Within r²SCAN, GaRhY2 (P2_1/m) is found to have an Y 4d PDOS at EF (states/eV/Y atom) of 0.82, a Rh 4d PDOS at EF (states/eV/Rh atom) of 0.44, a Ga 4s PDOS at EF (states/eV/Ga atom) of 0.054 and a Ga 4p PDOS at EF (states/eV/Ga atom) of 0.97. Sn-119 Moessbauer spectrometry of PbSe3Sn2 (P-3m1) was studied in r²SCAN+rVV10, where its Sn isomer shift relative to CaSnO3 or SnO2 equals 3.73 mm/s, its Sn quadrupole splitting equals -0.01 mm/s, its zz component of the Sn electric-field-gradient tensor in its principal axis system equals 0.166 ×10²¹ V/m² and its EFG asymmetry (Sn) equals 0.00. ordered Mg0.4Hg0.2Zn0.4Te (R3m) (at 2 GPa) was studied in HSE06, where its calculated minimum vertical band gap equals 1.574 eV. AgAl2Co (P4/mmm) was studied in r²SCAN, where its mean Bader charge on cobalt atoms equals -2.40 e, its mean Bader charge on silver atoms equals -0.84 e and its mean Bader charge on aluminum atoms equals 1.62 e. Within r²SCAN+rVV10, cubic K2Se(111) covered by fcc Co(111) is found to have a shortest interatomic distance across the interface of 2.54 angstrom and a dipole potential step across the interface of 4.39 eV. Within r²SCAN shifted to the HSE06 gap, Mg2MnNpO8 (Cmmm) is found to have a refractive index along the a axis at 589 nm of 2.58, an index of refraction for b-polarized light (589 nm) of 2.20 and an index of refraction for c-polarized light (589 nm) of 3.35. A neutral palladium vacancy defect (VPd) (site 1 of 3) in As3GePd4Sr2 (P-4m2) (30-atom cell, from the pure elements) was studied in r²SCAN, where its E_form equals 1.1 eV. Within r²SCAN, O4PrSb (P2_1/c) (at 600 K) is found to have a median mean free path Λ of thermal energy carriers of 9.8 nm, a median vg of heat-carrying phonons of 2.9 km/s and a median relaxation time of heat-carrying phonons of 3.2 ps.